Calculated properties

Within r²SCAN, the Ba-Rh-Al compound BaRhAl11 (C2/m, No. 12) is found to have an average Ba Bader charge of 1.02 e, an average Rh Bader charge of -3.38 e and an average Al Bader charge of 0.21 e.
GeAs2-type silicon diphosphide was studied in r2SCAN+rVV10, where its B equals 18.4 GPa. As measured, SiP2 (phase not stated) has a bulk modulus of 128.4 GPa (298 K).
Within r2SCAN+U, Cu2Mn3V(PO4)6 (P1, No. 1) is found to have a ΔH_f of -2.16 eV/atom.
La3CuAu2In3 (P-62m) was studied in r²SCAN, where its width of the hyperbolic region equals 0.00 eV and its average interband contribution to Im(ε) in the 800–2500 nm range equals 45.
V_Ba^0 (8-fold site) in Ba-Bi compound Ba2Bi (I4/mmm, No. 139) (30-atom supercell) was studied in r²SCAN, where its electronic density of states near the Fermi level (within about 0.4 eV) equals 0.441 states/eV per atom.
Within r²SCAN, the Rh-Cu-Zn compound Rh3CuZn2 (Cmmm, No. 65) is found to have an avg. Bader vol. (Rh) of 15.8 Å^3, an avg. Bader vol. (Cu) of 10.5 Å^3 and an avg. Bader vol. (Zn) of 10.4 Å^3.
CaAg2SnSe4 (calcium silver tin selenide) (Imma, No. 74) was studied in r²SCAN, where its average interband contribution to Im(ε) in the 800–2500 nm range equals 6.3.
Pd8PtAs2 (palladium platinum arsenide) (C2/m, No. 12) was studied in r²SCAN, where its interband imaginary permittivity ε″ at 0.5 eV equals 109, its interband imaginary permittivity ε″ at 0.75 eV equals 60, its interband imaginary permittivity ε″ at 1 eV equals 39, its interband imaginary permittivity ε″ at 1.25 eV equals 32, its interband imaginary permittivity ε″ at 1.5 eV equals 28 and its interband imaginary permittivity ε″ at 2 eV equals 19.
YAsS4 (P-1) (at 300 K) was studied in r2SCAN+rVV10, where its lattice thermal conductivity along the a axis equals 3.7 W/m-K, its κ_lat (b axis) equals 2.6 W/m-K and its κ_L,c equals 0.99 W/m-K.
Within r²SCAN, Ag4ZrF10 (silver zirconium fluoride) (I4/m, No. 87) is found to have a ΔH_f of -2.17 eV/atom.
Within r2SCAN+D4, molybdenum borocarbide (Cmcm, No. 63) is found to have a c33 of 599 GPa, a c44 of 183 GPa and a c66 of 188 GPa.
Interstitial S in alpha-NbO2 (I41/a) was studied in r2SCAN, against HSE06's band edges, where its acceptor level above the VBM equals 1.21 eV.
monoclinic yttrium borate was studied in HSE06, where its calculated band gap E_g equals 7.19 eV.
Within r2SCAN+U+rVV10, NaTl2VCl6 (sodium thallium vanadium chloride) (C2/m, No. 12) is found to have a centroid of the occupied Cl 3p PDOS (E_VBM = 0) of -2.31 eV.
Fe14GaGe (iron gallium germanide) (Cmmm, No. 65) was studied in r²SCAN, where its minimum Fe–Fe interatomic distance equals 2.46 Å, its d_NN(Fe–Ga) equals 2.50 Å and its d_NN(Fe–Ge) equals 2.50 Å.
Ra2MnSi2O7 (P-421m, No. 113) was studied in r2SCAN+U, where its critical temperature for antiferromagnetic order equals 2.9 K, its magnetic ordering temperature in the mean-field approximation equals 5.0 K, its Curie-Weiss temperature θ_CW equals -4.8 K, its magnon bandwidth equals 0.53 meV, its maximum magnon propagation speed equals 0.32 km s⁻¹ and its lowest magnon propagation speed equals 0.08 km s⁻¹.